Calculated properties

compound	functional	remark	result
amorphous Ta0.6Zr0.34Te0.06O2.3	r2SCAN with HSE06's shift	a learned potential made the glass	computed Tauc gap 4.602 eV; refractive index at 633 nm 2.143
amorphous Si0.29Te0.71O2	r2SCAN with HSE06's shift	a learned potential made the glass	computed Tauc gap 3.704 eV; refractive index at 633 nm 2.006
amorphous Zr0.61Si0.2Ta0.19O2.095	r2SCAN with HSE06's shift	a learned potential made the glass	computed Tauc gap 5.196 eV; refractive index at 633 nm 2.002
amorphous Ge13S10Se47Te30	r2SCAN with HSE06's shift	a learned potential made the glass; this method failed a lab check: Tauc gap, between like materials	computed Tauc gap 0.942 eV
amorphous AlScOxNy (Al:Sc = 80:20, O:N = 65:35)	r2SCAN with HSE06's shift	a learned potential made the glass	computed Tauc gap 4.472 eV; refractive index at 633 nm 1.932
amorphous Ge0.53Zr0.26Ti0.16Pb0.05O1.95	r2SCAN with HSE06's shift	a learned potential made the glass	computed Tauc gap 4.617 eV; refractive index at 633 nm 1.934
amorphous Hf0.6Al0.21Zr0.11Si0.08O1.895	r2SCAN with HSE06's shift	a learned potential made the glass	computed Tauc gap 5.576 eV; refractive index at 633 nm 1.988
amorphous As19Sb23Se58	r2SCAN with HSE06's shift	a learned potential made the glass; this method failed a lab check: Tauc gap, between like materials	computed Tauc gap 1.435 eV